DFT results

compound & space group & method & result & measured \\
\hline
FeCo$_{4}$ & C2/m & r2SCAN & energy above the hull (EAH) 24 meV/atom; cohesive energy of the solid 4.78 eV per atom; DOS at E$_{F}$ 0.77 per eV per atom; bare Sommerfeld coefficient 9.10 mJ/(mol K²); mass density 8.70 g/cm^3 & - \\
MnPdAs & Pm & r2SCAN & energy above the hull (EAH) 93 meV/atom; cohesive energy of the solid 3.76 eV per atom; DOS at E$_{F}$ 0.32 per eV per atom; bare Sommerfeld coefficient 2.25 mJ/(mol K²); mass density 8.28 g/cm^3 & - \\
Hg2BF4 & Cm & r²SCAN+rVV10 & energy above the hull (EAH) 24 meV/atom; cohesive energy of the solid 3.79 eV per atom; DOS at E$_{F}$ 0.06 per eV per atom; bare Sommerfeld coefficient 0.98 mJ/(mol K²); mass density 6.35 g/cm^3; energy of formation including the spin-orbit interaction -2.152 eV per atom & - \\
FeNb$_{2}$Se$_{6}$ & C2/m & r²SCAN+rVV10 & energy above the hull (EAH) 39 meV/atom; cohesive energy of the solid 4.60 eV per atom; DOS at E$_{F}$ 0.16 per eV per atom; bare Sommerfeld coefficient 3.42 mJ/(mol K²); mass density 6.01 g/cm^3 & - \\
Pt & Im-3m & r2SCAN & energy above the hull (EAH) 95 meV/atom; cohesive energy of the solid 5.59 eV per atom; DOS at E$_{F}$ 0.89 per eV per atom; bare Sommerfeld coefficient 2.11 mJ/(mol K²); mass density 20.93 g/cm^3; energy of formation including the spin-orbit interaction 0.108 eV per atom & Pt (Fm-3m): cohesive energy = 566 kJ/mol (298 K, enthalpy of atomisation), Sommerfeld coefficient = 6.69 mJ/(mol K²) (low temperature); Pt (cubic, Fm-3m): density = 21450 kg/m³ (293 K) \\
LaNb$_{2}$Ni$_{9}$ & R-3m & r2SCAN & energy above the hull (EAH) 89 meV/atom; cohesive energy of the solid 5.08 eV per atom; DOS at E$_{F}$ 0.71 per eV per atom; bare Sommerfeld coefficient 20.0 mJ/(mol K²); mass density 8.93 g/cm^3 & - \\
Cr$_{2}$Rh$_{8}$Pt & C2/m & r2SCAN & energy above the hull (EAH) 49 meV/atom; cohesive energy of the solid 5.20 eV per atom; DOS at E$_{F}$ 1.04 per eV per atom; bare Sommerfeld coefficient 27.0 mJ/(mol K²); mass density 12.33 g/cm^3; energy of formation including the spin-orbit interaction -0.094 eV per atom & - \\
Sr2Pd3Ga2 & C2/m & r2SCAN & energy above the hull (EAH) 84 meV/atom; cohesive energy of the solid 3.75 eV per atom; DOS at E$_{F}$ 0.45 per eV per atom; bare Sommerfeld coefficient 7.35 mJ/(mol K²); mass density 6.85 g/cm^3 & - \\
Ca3Ag4Si2 & C2/m & r2SCAN & energy above the hull (EAH) 74 meV/atom; cohesive energy of the solid 3.32 eV per atom; DOS at E$_{F}$ 0.52 per eV per atom; bare Sommerfeld coefficient 10.98 mJ/(mol K²); mass density 4.97 g/cm^3 & - \\
LaTaN$_{2}$ & R-3m & r2SCAN & energy above the hull (EAH) 119 meV/atom; cohesive energy of the solid 6.76 eV per atom; DOS at E$_{F}$ 0.36 per eV per atom; bare Sommerfeld coefficient 3.40 mJ/(mol K²); mass density 10.75 g/cm^3; energy of formation including the spin-orbit interaction -1.390 eV per atom & - \\
MoCrIr$_{2}$ & I4/mmm & r2SCAN & energy above the hull (EAH) 60 meV/atom; cohesive energy of the solid 6.08 eV per atom; DOS at E$_{F}$ 0.74 per eV per atom; bare Sommerfeld coefficient 7.00 mJ/(mol K²); mass density 15.62 g/cm^3; energy of formation including the spin-orbit interaction -0.234 eV per atom & - \\
InSn3Te4 & P4/mmm & r²SCAN+rVV10 & energy above the hull (EAH) 20 meV/atom; cohesive energy of the solid 3.19 eV per atom; DOS at E$_{F}$ 0.19 per eV per atom; bare Sommerfeld coefficient 3.52 mJ/(mol K²); mass density 6.52 g/cm^3; energy of formation including the spin-orbit interaction -0.292 eV per atom & - \\
Y$_{2}$Pd$_{2}$Ag & P4/mbm & r2SCAN & energy above the hull (EAH) 3 meV/atom; cohesive energy of the solid 4.61 eV per atom; DOS at E$_{F}$ 0.53 per eV per atom; bare Sommerfeld coefficient 6.20 mJ/(mol K²); mass density 7.72 g/cm^3 & - \\
Ru3Rh6Pt2 & P-1 & r2SCAN & energy above the hull (EAH) 29 meV/atom; cohesive energy of the solid 5.72 eV per atom; DOS at E$_{F}$ 1.05 per eV per atom; bare Sommerfeld coefficient 27.3 mJ/(mol K²); mass density 14.21 g/cm^3; energy of formation including the spin-orbit interaction -0.004 eV per atom & - \\
LaYRh$_{4}$ & F-43m & r2SCAN & energy above the hull (EAH) 28 meV/atom; cohesive energy of the solid 5.69 eV per atom; DOS at E$_{F}$ 0.44 per eV per atom; bare Sommerfeld coefficient 6.30 mJ/(mol K²); mass density 9.74 g/cm^3 & - \\
LaFeBN & P4/nmm & r2SCAN & energy above the hull (EAH) 83 meV/atom; cohesive energy of the solid 5.77 eV per atom; DOS at E$_{F}$ 0.29 per eV per atom; bare Sommerfeld coefficient 2.72 mJ/(mol K²); mass density 6.82 g/cm^3 & - \\
LaCu$_{6}$Ga$_{6}$ & Immm & r2SCAN & energy above the hull (EAH) 25 meV/atom; cohesive energy of the solid 3.69 eV per atom; DOS at E$_{F}$ 0.23 per eV per atom; bare Sommerfeld coefficient 7.0 mJ/(mol K²); mass density 8.06 g/cm^3 & - \\
Ti$_{2}$MoC$_{3}$ & Pnma & r2SCAN & energy above the hull (EAH) 78 meV/atom; cohesive energy of the solid 6.99 eV per atom; DOS at E$_{F}$ 0.28 per eV per atom; bare Sommerfeld coefficient 3.96 mJ/(mol K²); mass density 6.21 g/cm^3 & - \\
MgAu$_{8}$Zn$_{2}$ & C2/m & r2SCAN & energy above the hull (EAH) 3 meV/atom; cohesive energy of the solid 3.16 eV per atom; DOS at E$_{F}$ 0.23 per eV per atom; bare Sommerfeld coefficient 5.9 mJ/(mol K²); mass density 15.53 g/cm^3; energy of formation including the spin-orbit interaction -0.255 eV per atom & - \\
Ca$_{3}$V$_{2}$Cu$_{2}$P$_{4}$ & P-3m1 & r2SCAN & energy above the hull (EAH) 54 meV/atom; cohesive energy of the solid 4.33 eV per atom; DOS at E$_{F}$ 0.32 per eV per atom; bare Sommerfeld coefficient 8.1 mJ/(mol K²); mass density 3.88 g/cm^3 & - \\
EuPd$_{2}$Al$_{3}$ & P6/mmm & r2SCAN & energy above the hull (EAH) 0.0 meV/atom; cohesive energy of the solid 4.33 eV per atom; DOS at E$_{F}$ 0.73 per eV per atom; bare Sommerfeld coefficient 10.38 mJ/(mol K²); mass density 6.75 g/cm^3 & - \\
BaHf4S8 & R-3m & r²SCAN+rVV10 & energy above the hull (EAH) 12 meV/atom; cohesive energy of the solid 6.05 eV per atom; DOS at E$_{F}$ 0.32 per eV per atom; bare Sommerfeld coefficient 9.8 mJ/(mol K²); mass density 5.44 g/cm^3; energy of formation including the spin-orbit interaction -1.924 eV per atom & - \\
HfMoAl$_{6}$ & P4/mmm & r2SCAN & energy above the hull (EAH) 18 meV/atom; cohesive energy of the solid 4.57 eV per atom; DOS at E$_{F}$ 0.30 per eV per atom; bare Sommerfeld coefficient 5.68 mJ/(mol K²); mass density 5.73 g/cm^3; energy of formation including the spin-orbit interaction -0.378 eV per atom & - \\
Y$_{3}$RhAg$_{2}$ & P-3m1 & r2SCAN & energy above the hull (EAH) 13 meV/atom; cohesive energy of the solid 4.42 eV per atom; DOS at E$_{F}$ 0.70 per eV per atom; bare Sommerfeld coefficient 9.90 mJ/(mol K²); mass density 7.24 g/cm^3 & - \\